Q: What does r2SCAN+rVV10 give for Ge3Te2Se (P3m1)?
A: The phonon entropy S$_{ph}$(50 K) is 40.2 J/(mol K), the phonon entropy S$_{ph}$(100 K) is 108.6 J/(mol K), the phonon entropy S$_{ph}$(200 K) is 200.4 J/(mol K), the phonon entropy S$_{ph}$(298 K) is 258.0 J/(mol K), the phonon entropy S$_{ph}$(600 K) is 361.2 J/(mol K) and the phonon entropy S$_{ph}$(1000 K) is 437.4 J/(mol K).

Task: estimate the r2SCAN+rVV10 result for LiTi$_{3}$S$_{6}$ (No. 164).
Answer: phonon entropy S$_{ph}$(50 K) 14 J/(mol K), phonon entropy S$_{ph}$(100 K) 59 J/(mol K), phonon entropy S$_{ph}$(200 K) 165 J/(mol K), phonon entropy S$_{ph}$(298 K) 248 J/(mol K), phonon entropy S$_{ph}$(600 K) 411 J/(mol K) and phonon entropy S$_{ph}$(1000 K) 536 J/(mol K)

Task: estimate the DFT-r2SCAN result for Nd(HCO$_{2}$)$_{3}$ (No. 160).
Answer: phonon entropy S$_{ph}$(50 K) 13 J/(mol K), phonon entropy S$_{ph}$(100 K) 56 J/(mol K), phonon entropy S$_{ph}$(200 K) 140 J/(mol K), phonon entropy S$_{ph}$(298 K) 205 J/(mol K), phonon entropy S$_{ph}$(600 K) 348 J/(mol K) and phonon entropy S$_{ph}$(1000 K) 478 J/(mol K)

Task: estimate the DFT-r2SCAN result for Y$_{2}$O(CN$_{2}$)$_{2}$ (No. 15).
Answer: phonon entropy S$_{ph}$(50 K) 7.2 J/(mol K), phonon entropy S$_{ph}$(100 K) 34.2 J/(mol K), phonon entropy S$_{ph}$(200 K) 98.1 J/(mol K), phonon entropy S$_{ph}$(298 K) 153.0 J/(mol K), phonon entropy S$_{ph}$(600 K) 272.7 J/(mol K) and phonon entropy S$_{ph}$(1000 K) 374.4 J/(mol K)

Q: What does DFT-r2SCAN give for Ba2CaB6O12 (R-3c)?
A: The phonon entropy S$_{ph}$(50 K) is 34 J/(mol K), the phonon entropy S$_{ph}$(100 K) is 109 J/(mol K), the phonon entropy S$_{ph}$(200 K) is 248 J/(mol K), the phonon entropy S$_{ph}$(298 K) is 359 J/(mol K), the phonon entropy S$_{ph}$(600 K) is 622 J/(mol K) and the phonon entropy S$_{ph}$(1000 K) is 855 J/(mol K).

Task: estimate the DFT-r2SCAN result for GeAs$_{2}$O$_{7}$ (No. 2).
Answer: phonon entropy S$_{ph}$(50 K) 10 J/(mol K), phonon entropy S$_{ph}$(100 K) 39 J/(mol K), phonon entropy S$_{ph}$(200 K) 106 J/(mol K), phonon entropy S$_{ph}$(298 K) 167 J/(mol K), phonon entropy S$_{ph}$(600 K) 306 J/(mol K) and phonon entropy S$_{ph}$(1000 K) 424 J/(mol K)

Task: estimate the r2SCAN+U result for BiMn$_{2}$O$_{2}$(PO$_{4}$) (No. 62).
Answer: phonon entropy S$_{ph}$(50 K) 21 J/(mol K), phonon entropy S$_{ph}$(100 K) 65 J/(mol K), phonon entropy S$_{ph}$(200 K) 148 J/(mol K), phonon entropy S$_{ph}$(298 K) 215 J/(mol K), phonon entropy S$_{ph}$(600 K) 360 J/(mol K) and phonon entropy S$_{ph}$(1000 K) 480 J/(mol K)

Q: What does DFT-r2SCAN give for K$_{2}$Mg(CO$_{3}$)$_{2}$ (No. 166)?
A: The phonon entropy S$_{ph}$(50 K) is 13 J/(mol K), the phonon entropy S$_{ph}$(100 K) is 56 J/(mol K), the phonon entropy S$_{ph}$(200 K) is 142 J/(mol K), the phonon entropy S$_{ph}$(298 K) is 209 J/(mol K), the phonon entropy S$_{ph}$(600 K) is 354 J/(mol K) and the phonon entropy S$_{ph}$(1000 K) is 480 J/(mol K).

Task: estimate the DFT-r2SCAN result for Sc$_{4}$Ge$_{2}$O (No. 139).
Answer: phonon entropy S$_{ph}$(50 K) 15.4 J/(mol K), phonon entropy S$_{ph}$(100 K) 63.0 J/(mol K), phonon entropy S$_{ph}$(200 K) 148.4 J/(mol K), phonon entropy S$_{ph}$(298 K) 207.9 J/(mol K), phonon entropy S$_{ph}$(600 K) 323.4 J/(mol K) and phonon entropy S$_{ph}$(1000 K) 410.9 J/(mol K)

Task: estimate the r2SCAN+U result for Ca$_{2}$Mo$_{3}$O$_{8}$ (No. 2).
Answer: phonon entropy S$_{ph}$(50 K) 13 J/(mol K), phonon entropy S$_{ph}$(100 K) 55 J/(mol K), phonon entropy S$_{ph}$(200 K) 153 J/(mol K), phonon entropy S$_{ph}$(298 K) 243 J/(mol K), phonon entropy S$_{ph}$(600 K) 439 J/(mol K) and phonon entropy S$_{ph}$(1000 K) 598 J/(mol K)

Q: What does DFT-r2SCAN give for SrZnPF (P4/nmm)?
A: The phonon entropy S$_{ph}$(50 K) is 10.8 J/(mol K), the phonon entropy S$_{ph}$(100 K) is 37.6 J/(mol K), the phonon entropy S$_{ph}$(200 K) is 87.2 J/(mol K), the phonon entropy S$_{ph}$(298 K) is 122.4 J/(mol K), the phonon entropy S$_{ph}$(600 K) is 188.8 J/(mol K) and the phonon entropy S$_{ph}$(1000 K) is 239.2 J/(mol K).

Q: What does DFT-r2SCAN give for AgScCr2O8·2H2O (P-1)?
A: The phonon entropy S$_{ph}$(50 K) is 40 J/(mol K), the phonon entropy S$_{ph}$(100 K) is 112 J/(mol K), the phonon entropy S$_{ph}$(200 K) is 243 J/(mol K), the phonon entropy S$_{ph}$(298 K) is 349 J/(mol K), the phonon entropy S$_{ph}$(600 K) is 581 J/(mol K) and the phonon entropy S$_{ph}$(1000 K) is 778 J/(mol K).

Task: estimate the DFT-r2SCAN result for Cs2CrO4 (Pnma).
Answer: phonon entropy S$_{ph}$(50 K) 45.5 J/(mol K), phonon entropy S$_{ph}$(100 K) 100.8 J/(mol K), phonon entropy S$_{ph}$(200 K) 175.7 J/(mol K), phonon entropy S$_{ph}$(298 K) 227.5 J/(mol K), phonon entropy S$_{ph}$(600 K) 332.5 J/(mol K) and phonon entropy S$_{ph}$(1000 K) 417.2 J/(mol K)
Measurements on it find a standard entropy of 228.6 J/(mol K) (298 K).

Task: estimate the DFT-r2SCAN result for CsCl-type YbAg.
Answer: phonon entropy S$_{ph}$(50 K) 23.2 J/(mol K), phonon entropy S$_{ph}$(100 K) 51.0 J/(mol K), phonon entropy S$_{ph}$(200 K) 83.6 J/(mol K), phonon entropy S$_{ph}$(298 K) 103.2 J/(mol K), phonon entropy S$_{ph}$(600 K) 137.8 J/(mol K) and phonon entropy S$_{ph}$(1000 K) 163.2 J/(mol K)

Task: estimate the DFT-r2SCAN result for Tm₂CuB₄O₁₀ (P2₁/c, monoclinic).
Answer: phonon entropy S$_{ph}$(50 K) 10 J/(mol K), phonon entropy S$_{ph}$(100 K) 46 J/(mol K), phonon entropy S$_{ph}$(200 K) 133 J/(mol K), phonon entropy S$_{ph}$(298 K) 216 J/(mol K), phonon entropy S$_{ph}$(600 K) 432 J/(mol K) and phonon entropy S$_{ph}$(1000 K) 626 J/(mol K)

Q: What does DFT-r2SCAN give for LaMnSbO (No. 129)?
A: The phonon entropy S$_{ph}$(50 K) is 16.0 J/(mol K), the phonon entropy S$_{ph}$(100 K) is 47.2 J/(mol K), the phonon entropy S$_{ph}$(200 K) is 97.6 J/(mol K), the phonon entropy S$_{ph}$(298 K) is 133.2 J/(mol K), the phonon entropy S$_{ph}$(600 K) is 199.6 J/(mol K) and the phonon entropy S$_{ph}$(1000 K) is 250.0 J/(mol K).

Q: What does r2SCAN+rVV10 give for In5As3Se3 (Pmm2)?
A: The phonon entropy S$_{ph}$(50 K) is 82 J/(mol K), the phonon entropy S$_{ph}$(100 K) is 187 J/(mol K), the phonon entropy S$_{ph}$(200 K) is 342 J/(mol K), the phonon entropy S$_{ph}$(298 K) is 444 J/(mol K), the phonon entropy S$_{ph}$(600 K) is 631 J/(mol K) and the phonon entropy S$_{ph}$(1000 K) is 770 J/(mol K).

Task: estimate the r2SCAN+U result for Ba3CrSn2O9 (C2/m).
Answer: phonon entropy S$_{ph}$(50 K) 21 J/(mol K), phonon entropy S$_{ph}$(100 K) 86 J/(mol K), phonon entropy S$_{ph}$(200 K) 226 J/(mol K), phonon entropy S$_{ph}$(298 K) 340 J/(mol K), phonon entropy S$_{ph}$(600 K) 574 J/(mol K) and phonon entropy S$_{ph}$(1000 K) 759 J/(mol K)

Task: estimate the r2SCAN+rVV10 result for K2SmP2S7 (C2).
Answer: phonon entropy S$_{ph}$(50 K) 50 J/(mol K), phonon entropy S$_{ph}$(100 K) 136 J/(mol K), phonon entropy S$_{ph}$(200 K) 272 J/(mol K), phonon entropy S$_{ph}$(298 K) 371 J/(mol K), phonon entropy S$_{ph}$(600 K) 564 J/(mol K) and phonon entropy S$_{ph}$(1000 K) 714 J/(mol K)

Q: What does DFT-r2SCAN give for CuMnCrS$_{4}$ (No. 74)?
A: The phonon entropy S$_{ph}$(50 K) is 9.8 J/(mol K), the phonon entropy S$_{ph}$(100 K) is 42.7 J/(mol K), the phonon entropy S$_{ph}$(200 K) is 116.9 J/(mol K), the phonon entropy S$_{ph}$(298 K) is 175.0 J/(mol K), the phonon entropy S$_{ph}$(600 K) is 289.1 J/(mol K) and the phonon entropy S$_{ph}$(1000 K) is 376.6 J/(mol K).

Task: estimate the DFT-r2SCAN result for Zn$_{5}$In$_{2}$S$_{8}$ (No. 119).
Answer: phonon entropy S$_{ph}$(50 K) 54 J/(mol K), phonon entropy S$_{ph}$(100 K) 154 J/(mol K), phonon entropy S$_{ph}$(200 K) 332 J/(mol K), phonon entropy S$_{ph}$(298 K) 460 J/(mol K), phonon entropy S$_{ph}$(600 K) 710 J/(mol K) and phonon entropy S$_{ph}$(1000 K) 897 J/(mol K)

Task: estimate the DFT-r2SCAN result for CaY4Si3O13 (P63).
Answer: phonon entropy S$_{ph}$(50 K) 21 J/(mol K), phonon entropy S$_{ph}$(100 K) 90 J/(mol K), phonon entropy S$_{ph}$(200 K) 244 J/(mol K), phonon entropy S$_{ph}$(298 K) 376 J/(mol K), phonon entropy S$_{ph}$(600 K) 674 J/(mol K) and phonon entropy S$_{ph}$(1000 K) 924 J/(mol K)

Task: estimate the DFT-r2SCAN result for BaLu$_{2}$O$_{4}$ (No. 63).
Answer: phonon entropy S$_{ph}$(50 K) 16.8 J/(mol K), phonon entropy S$_{ph}$(100 K) 53.2 J/(mol K), phonon entropy S$_{ph}$(200 K) 122.5 J/(mol K), phonon entropy S$_{ph}$(298 K) 177.8 J/(mol K), phonon entropy S$_{ph}$(600 K) 289.1 J/(mol K) and phonon entropy S$_{ph}$(1000 K) 375.9 J/(mol K)

Q: What does r2SCAN+rVV10 give for SnSeS (P63mc)?
A: The phonon entropy S$_{ph}$(50 K) is 13.2 J/(mol K), the phonon entropy S$_{ph}$(100 K) is 36.0 J/(mol K), the phonon entropy S$_{ph}$(200 K) is 75.3 J/(mol K), the phonon entropy S$_{ph}$(298 K) is 102.3 J/(mol K), the phonon entropy S$_{ph}$(600 K) is 152.7 J/(mol K) and the phonon entropy S$_{ph}$(1000 K) is 190.5 J/(mol K).